Computed values

C7H8N4Te (P21) by MACE-MPA-0+D3(BJ) (machine-learned potential) -> conventional cell volume (Z = 2) 454.9 Å³
AgSiF5 (#82) by r²SCAN+rVV10 -> volume of the conventional unit cell 178.5 Å³, number of formula units Z 2
rock-salt scandium mononitride (#225) by PW91 -> conventional cell volume 91.70 Å³, number of atoms in the cell 8
YNi4Ga2Al (#166) by SevenNet-0 (machine-learned potential) -> conventional cell volume (hexagonal axes, 24 atoms) 349.5 Å³
NbIr2Co (#40) by PBEsol -> cell volume V (16 atoms) 220.2 Å³, volume per atom 13.76 Å³
TaAgGa2 (#123) by optB86b-vdW -> volume of the unit cell (Z = 1) 64.43 Å³
In3AsS6 (#148) by r²SCAN+rVV10 -> volume of the conventional unit cell (hexagonal axes, Z = 6) 1315 Å³
Pt2GeSi (#26) by MACE-MPA-0 (machine-learned potential) -> unit cell volume 255.2 Å³, number of atoms in the cell 16
AgCO3 (#167) by SevenNet-l3i5 (machine-learned potential) -> unit cell volume (hexagonal axes, 30 atoms) 364.8 Å³
Bi5Al3Cl12 (#167) by r²SCAN+rVV10 -> cell volume (hexagonal axes) 3565 Å³, number of atoms in the cell 120, volume per atom 29.71 Å³
MnAuS2 (#166) by r2SCAN -> volume of the unit cell (hexagonal axes, 12 atoms) 241.1 Å³, volume per atom 20.09 Å³
HfPbSe3Te (#156) by SCAN+rVV10 -> conventional cell volume (Z = 1) 167.5 Å³, volume per atom 27.91 Å³